compound; symmetry; functional; result
Cl3 Nd5 O10 Te2; C2/m, #12; r2SCAN; volume 18.4 Å³ per atom
Au1 Ti3 Zn2; P4/mmm, #123; r2SCAN; "interband ε2 (3 eV) 13; interband ε2 (5 eV) 7.1"